First-principles data

Ba3HfSn2O9 in P-3m1
functional: r2SCAN
dω/dP of the highest-frequency phonon: 7.5 cm-1/GPa
−∂ln ν/∂ln V for the topmost phonon mode: 1.56
lowest Grüneisen parameter among modes from 50 cm-1 upward: 0.1
bulk modulus: 163 GPa

Sr2Sc2(B2O5)(BO3)2 in P-1
functional: r2SCAN
dω/dP of the highest-frequency phonon: 5.9 cm-1/GPa
−∂ln ν/∂ln V for the topmost phonon mode: 0.44
lowest Grüneisen parameter among modes from 50 cm-1 upward: -3.2
bulk modulus: 102 GPa

Ni2ZnGe in Fm-3m
functional: r2SCAN
dω/dP of the highest-frequency phonon: 2.9 cm-1/GPa
−∂ln ν/∂ln V for the topmost phonon mode: 2.37
lowest Grüneisen parameter among modes from 50 cm-1 upward: 2.19
bulk modulus: 177 GPa

Zr₃O (zirconium oxide) in R32
functional: r2SCAN
dω/dP of the highest-frequency phonon: 5.8 cm-1/GPa
−∂ln ν/∂ln V for the topmost phonon mode: 1.86
lowest Grüneisen parameter among modes from 50 cm-1 upward: 0.5
bulk modulus: 140 GPa